At the r2SCAN level, La3RhC4 [C2/m] (remark: metallic, and in good metals electrons carry most of the heat) shows a Pugh ratio (K/G) of 3.19, a longitudinal sound velocity v_L of 4.58 km/s, a transverse sound velocity of 2.15 km/s, an average sound velocity of 2.42 km/s, a Θ_D of 276 K and a minimum lattice thermal conductivity of 0.72 W/m·K.
According to r2SCAN, 36H-SiC [P3m1] has a Pugh ratio (K/G) of 1.12, a longitudinal sound velocity v_L of 12.4 km/s, a transverse sound velocity of 7.93 km/s, an average sound velocity of 8.72 km/s, a Θ_D of 1191 K and a minimum lattice thermal conductivity of 3.3 W/m·K. Experimentally, SiC (3C, F-43m) has a Debye temperature of 1200 K (300 K). Experimentally, SiC (phase not stated) has a longitudinal speed of sound of 12200 m/s (ceramic, ultrasonic pulse-echo) and a transverse speed of sound of 7.8 km/s (ceramic, armour-grade tile, density 3.154 g/cm3, ultrasonic).